First-principles data

crystal & space group & functional & net moment per formula unit [μB] \\
\hline
cinnabar-type HgSe & P3$_2$21 & r2SCAN+rVV10 & 0.00 \\